Calculated properties

- HfMnCu3Zn [R3m]: vdW-DF2 (remark: not the ground state; doubtful: the cell and its end members may not have kept one structure) mixing enthalpy with respect to F-43m HfCu4Zn and F-43m HfMn4Zn 98.06 meV per atom